Simulation summary

1. La4NiSe3 in P2/c, no. 13: r2SCAN+rVV10 resistivity times mean free path along worst axis 57.0 ×10⁻¹⁶ Ω m²
2. NiPtSe4 in P2/m, no. 10: r2SCAN+rVV10 resistivity times mean free path along worst axis 30.9 ×10⁻¹⁶ Ω m², spin polarisation of current 30 %
3. Tb2Au2In in P4/mbm: r2SCAN meta-GGA resistivity times mean free path along worst axis 27.1 ×10⁻¹⁶ Ω m²
4. La2Cu3Al in P63/mmc, no. 194: r2SCAN meta-GGA resistivity times mean free path along worst axis 21.4 ×10⁻¹⁶ Ω m²
5. Sc5As4S in I4/m, no. 87: r2SCAN meta-GGA resistivity times mean free path along worst axis 28.3 ×10⁻¹⁶ Ω m²
6. LaNi3Zn9 in C2/m: r2SCAN meta-GGA resistivity times mean free path along worst axis 17.0 ×10⁻¹⁶ Ω m²
7. MgAg2Zn6 in Immm: r2SCAN meta-GGA resistivity times mean free path along worst axis 11.2 ×10⁻¹⁶ Ω m²
8. La8Al2Ge in C2/m, no. 12: r2SCAN meta-GGA resistivity times mean free path along worst axis 40.5 ×10⁻¹⁶ Ω m²
9. GaCr3VTe8 in R3m, no. 160: r2SCAN+rVV10 resistivity times mean free path along worst axis 467 ×10⁻¹⁶ Ω m², spin polarisation of current 32 %
10. LuNiGe2 in Cmcm: r2SCAN meta-GGA resistivity times mean free path along worst axis 24.5 ×10⁻¹⁶ Ω m²
11. La2Fe2B2C in C2/m, no. 12: r2SCAN meta-GGA resistivity times mean free path along worst axis 76.8 ×10⁻¹⁶ Ω m²
12. α-MoSi2 in I4/mmm, no. 139: r2SCAN meta-GGA resistivity times mean free path along worst axis 64.4 ×10⁻¹⁶ Ω m²
13. La6Co2Ru in C2/m: r2SCAN meta-GGA resistivity times mean free path along worst axis 34.5 ×10⁻¹⁶ Ω m²
14. Ca3Mg2In4 in C2/m, no. 12: r2SCAN meta-GGA resistivity times mean free path along worst axis 44.2 ×10⁻¹⁶ Ω m²
15. Co5Zn in P-62m: r2SCAN meta-GGA resistivity times mean free path along worst axis 9.61 ×10⁻¹⁶ Ω m², spin polarisation of current 79 %
16. TaFe2Pd8 in C2/m, no. 12: r2SCAN meta-GGA resistivity times mean free path along worst axis 22.5 ×10⁻¹⁶ Ω m², spin polarisation of current 27 %
17. Y6PdSb2 in P-62m, no. 189: r2SCAN+rVV10 resistivity times mean free path along worst axis 71.9 ×10⁻¹⁶ Ω m², spin polarisation of current 57 %
18. VPt12In3 in P4/mmm, no. 123: r2SCAN meta-GGA resistivity times mean free path along worst axis 22.5 ×10⁻¹⁶ Ω m², spin polarisation of current -1 %
19. NbFe6Al5 in Immm, no. 71: r2SCAN meta-GGA resistivity times mean free path along worst axis 73.8 ×10⁻¹⁶ Ω m²
20. Ba3CrSb2O9 in P-3m1, no. 164: r2SCAN+U resistivity times mean free path along worst axis 73.8 ×10⁻¹⁶ Ω m², spin polarisation of current 11 %
21. BaScF6 in R-3m, no. 166: r2SCAN meta-GGA resistivity times mean free path along worst axis 291 ×10⁻¹⁶ Ω m², spin polarisation of current -100 %
22. BaCu2 in P6/mmm, no. 191: r2SCAN meta-GGA resistivity times mean free path along worst axis 22.1 ×10⁻¹⁶ Ω m²
23. LaRh6Sn3Si in P-6m2, no. 187: r2SCAN meta-GGA resistivity times mean free path along worst axis 22.2 ×10⁻¹⁶ Ω m²
24. Y8RhIn3 in P63mc, no. 186: r2SCAN meta-GGA resistivity times mean free path along worst axis 883 ×10⁻¹⁶ Ω m²
25. CaPd3Sn2 in C2/m, no. 12: r2SCAN meta-GGA resistivity times mean free path along worst axis 32.9 ×10⁻¹⁶ Ω m²
26. Mg5In6 in C2/m: r2SCAN meta-GGA resistivity times mean free path along worst axis 15.3 ×10⁻¹⁶ Ω m²
27. VWCr in I4mm: r2SCAN meta-GGA resistivity times mean free path along worst axis 11.1 ×10⁻¹⁶ Ω m²
28. BaAgS5 in C2/c: r2SCAN+rVV10 resistivity times mean free path along worst axis 584 ×10⁻¹⁶ Ω m²
29. Cr3C2 in R-3c: r2SCAN meta-GGA resistivity times mean free path along worst axis 26.6 ×10⁻¹⁶ Ω m²
30. Y6PdBi2 in P-62m, no. 189: r2SCAN+rVV10 resistivity times mean free path along worst axis 71.4 ×10⁻¹⁶ Ω m², spin polarisation of current 61 %
31. Ba2Au4Sn3Bi in P-4m2, no. 115: r2SCAN meta-GGA resistivity times mean free path along worst axis 42.5 ×10⁻¹⁶ Ω m²
32. YNi2Cu4 in I4/mmm, no. 139: r2SCAN meta-GGA resistivity times mean free path along worst axis 22.4 ×10⁻¹⁶ Ω m²